Computed values

- lead(IV) fluoride (PbF<sub>4</sub>) (I4/mmm): r²SCAN density 6.40 g/cc, ΔE vs. competing phases 20 meV atom⁻¹, atomisation energy per atom 3.31 eV atom⁻¹ [experiment: density 6.7 g/cm³, cohesive energy 3.02 eV per atom (heats of formation)]
- LuIn8P9S36 (I-4): r²SCAN+rVV10 density 3.21 g/cc, ΔE vs. competing phases 25 meV atom⁻¹, atomisation energy per atom 3.66 eV atom⁻¹
- MgSc2S4 (Fd-3m): r²SCAN+rVV10 density 2.68 g/cc, ΔE vs. competing phases -6 meV atom⁻¹, atomisation energy per atom 5.29 eV atom⁻¹
- WCdPb₂O₆ (Cm, #8): r²SCAN+rVV10 density 9.01 g/cc, ΔE vs. competing phases 9 meV atom⁻¹, atomisation energy per atom 5.08 eV atom⁻¹